Formula & Space group & Method & Result \\
\hline
W7Ge & I4/mmm & r2SCAN & cell volume V (16 atoms) 251.8 Å³ \\
zircon-type HfSiO₄ & - & HSE06 & cell volume V 255.9 Å³; number of atoms in the cell 24; volume per atom 10.66 Å³ \\
ordered HgGe₀.₅Si₀.₅As₂ & I-4 & r2SCAN & cell volume V (16 atoms) 395.8 Å³ \\
KAg₂PO₄ & I-42m & CAM-B3LYP+SOC & cell volume V (16 atoms) 236.8 Å³ \\
Cs₂CaCd₂Te₄ & C2/m & PBEsol & cell volume V (Z = 2) 660.7 Å³ \\
Sr₂ZrNbO₆ & P4/m & PBE & cell volume V (10 atoms) 139.5 Å³ \\
Pd₃Sn₄ & C2/m & MACE-MPA-0 (machine-learned potential) & cell volume V 309.5 Å³; number of atoms in the cell 14; volume per atom 22.11 Å³ \\
Ti3Mo5 & Pbam & PBEsol & cell volume V 247.0 Å³; number of formula units Z 2 \\
Na₂PdH₆ & Fm-3m & PBEsol & cell volume V (Z = 4) 378.0 Å³ \\
HfRe3S6Te2 & P3m1 & rVV10 & cell volume V 253.1 Å³; number of formula units Z 1 \\
LaLuAl₂O₆ & R32 & SevenNet-l3i5 (machine-learned potential) & cell volume V (hexagonal axes) 319.4 Å³; number of formula units Z 3 \\
Ti₂RhCu₂Ge₂Si₂ & Pnma & r2SCAN & cell volume V (Z = 4) 511.9 Å³ \\
Li6Sn & R-3m & PBE & cell volume V (hexagonal axes, Z = 3) 392.1 Å³ \\
FrFeF₃ & C2/m & r2SCAN+U & cell volume V 534.6 Å³; number of atoms in the cell 30; volume per atom 17.82 Å³ \\
Na₂B₈O₁₃ & P2₁/c & r2SCAN+D4 & cell volume V (Z = 4) 943.0 Å³ \\
BaIn₂O₄ & P2₁/c & PBEsol & cell volume V (Z = 8) 822.1 Å³ \\